Simulation summary

| Formula | Space group | Functional | Vibrational entropy at 50 K [J/(mol K)] | Vibrational entropy at 100 K [J/(mol K)] | Vibrational entropy at 200 K [J/(mol K)] | Vibrational entropy at 298 K [J/(mol K)] | Vibrational entropy at 600 K [J/(mol K)] | Vibrational entropy at 1000 K [J/(mol K)] |
|---|---|---|---|---|---|---|---|---|
| HfTiSnO6 | P42nm, #102 | DFT (r2SCAN) | 9.0 | 36.9 | 104.4 | 164.7 | 297.9 | 407.7 |